Computed values

Q: What does r2SCAN+rVV10 give for monoclinic Ba3Bi2In4 (space group C2/m)?
A: The 5d-projected local density of states at the Fermi level per eV per barium atom is 0.16, the 5s-projected local density of states at the Fermi level per eV per indium atom is 0.031, the 5p-projected local density of states at the Fermi level per eV per indium atom is 0.20, the 6s-projected local density of states at the Fermi level per eV per bismuth atom is 0.028 and the 6p-projected local density of states at the Fermi level per eV per bismuth atom is 0.12.

Q: What does r2SCAN give for orthorhombic GePZr3 (space group Cmcm)?
A: The avg. Bader charge (Zr) is 1.29 e, the avg. Bader charge (Ge) is -1.83 e and the avg. Bader charge (P) is -2.05 e.

Task: estimate the r2SCAN+rVV10 result for RbDyS2(0001) grown on LaSF(001).
Answer: work of separation 0.30 J/m², d_min (film–substrate) 3.63 Å and interface dipole (ID) -2.87 eV

Q: What does r2SCAN with HSE06 band edges give for C_P in monoclinic LaP3Si (space group P21/c) (site 4e, (x, y, z) = (0.16, 0.06, 0.46), μ limit with the lowest defect E_form) (remark: further charges may be stable)?
A: The defect formation enthalpy with the Fermi energy at midgap is 2.00 eV.

Q: What does EAM (force field) give for monoclinic Co4FeNi2Pd (space group Pm)?
A: The Voigt–Reuss–Hill shear modulus is 56.45 GPa, the Young's modulus E in the Hill approximation is 151.8 GPa, the polycrystalline Poisson's ratio ν (Hill average) is 0.345, the polycrystalline longitudinal sound velocity is 5.103 km s⁻¹, the isotropic aggregate VS is 2.485 km s⁻¹ and the ΘD (elastic) is 366.1 K.

Task: estimate the PBEsol result for cubic F6PbRb2Zn (space group Fm-3m).
Answer: mh* (harmonic average over directions) 0.847 m_e, Voigt–Reuss–Hill shear modulus 18.36 GPa, Young's modulus E in the Hill approximation 49.93 GPa, stiffness matrix element C11 107.8 GPa and stiffness matrix element C12 34.97 GPa

Task: estimate the r2SCAN result for orthorhombic PtRu5V6 (space group Immm).
Answer: avg. Bader charge (V) 1.11 e, avg. Bader charge (Ru) -1.05 e and avg. Bader charge (Pt) -1.44 e

Task: estimate the r2SCAN result for a (21-30) slab of hexagonal Ag2Zr (space group P6/mmm).
Answer: E_vac − EF 4.3 eV